Mg8ZnAl2 [Immm] was studied in r2SCAN, where its imaginary dielectric function ε_2 (interband only) at 0.5 eV equals 87, its imaginary dielectric function ε_2 (interband only) at 0.75 eV equals 41, its imaginary dielectric function ε_2 (interband only) at 1 eV equals 37, its imaginary dielectric function ε_2 (interband only) at 1.25 eV equals 75, its imaginary dielectric function ε_2 (interband only) at 1.5 eV equals 62 and its imaginary dielectric function ε_2 (interband only) at 2 eV equals 28.
BaMnO2Se [Cmcm] was studied in r2SCAN (remark: without LO-TO splitting), where its highest optical phonon frequency at Γ equals 638 1/cm.
Fe3CoPt12 [P4/mmm, tetragonal] was studied in r2SCAN, where its Fermi-level DOS including spin-orbit effects equals 0.78 per eV per atom and its cohesion energy calculated with SO coupling equals 5.25 eV per atom.
Within PBEsol, K2NaMnCl6 [I4/m, tetragonal] is found to have a calculated E_gap (HOMO-LUMO) of 0.461 eV.
La8GaAl2 [C2/m, monoclinic] was studied in r2SCAN, where its imaginary dielectric function ε_2 (interband only) at 3 eV equals 11 and its imaginary dielectric function ε_2 (interband only) at 5 eV equals 4.9.
SmCr2B6 [Immm, orthorhombic] was studied in r2SCAN, where its density of electronic states at ε_F equals 0.33 per eV per atom.
Cobalt replacing barium in tetragonal perovskite BaTiO3 was studied in r2SCAN with HSE06 band edges (remark: further charges may be stable; By its imaginary polar vibration the perfect crystal would distort at 0 K, and these numbers are for the undistorted form), where its unpaired-electron count n_unp at a net charge of +2 equals 3, its unpaired-electron count n_unp at a net charge of +1 equals 2 and its unpaired-electron count n_unp at a net charge of 0 equals 3.
Y2ScZn6 [P6/mmm, hexagonal] was studied in r2SCAN, where its bare intraband plasma frequency ħω_p equals 5.16 eV, its minimum principal-axis bare plasma energy ħω_p,min equals 4.41 eV, its lowest bulk plasmon energy equals 13.58 eV, its −ε_1/ε_2 at 633 nm equals 0.57, its fraction of incident sunlight absorbed by an opaque specimen equals 39 % and its VLT (10 nm film) equals 43 %.
CaCuGe2O6 [C2/c, monoclinic] was studied in r2SCAN (remark: elastically unstable), where its stiffness coefficient c44 equals 44.3 GPa, its stiffness coefficient c55 equals 41.1 GPa, its stiffness coefficient c66 equals -3.2 GPa, its stiffness coefficient c15 equals 25.1 GPa, its stiffness coefficient c25 equals 2.1 GPa and its stiffness coefficient c35 equals 13.9 GPa.
Within r2SCAN, pseudobrookite MgTi2O5(100) surface is found to have a surface formation energy of 1.00 J/m2.
Within BEEF-vdW, tetragonal LaVO4 [I41/amd] is found to have a ΔE_f of -3.13 eV per atom.
CdI2-type CoI2 was studied in r2SCAN+U+rVV10, where its bulk-to-shear modulus ratio equals 1.84, its longitudinal acoustic velocity equals 2.62 km/s, its S-wave velocity V_S equals 1.47 km/s, its mean acoustic wave velocity equals 1.64 km/s, its Debye temperature θ_D equals 155 K and its glass limit of κ_lat equals 0.31 W m⁻¹ K⁻¹.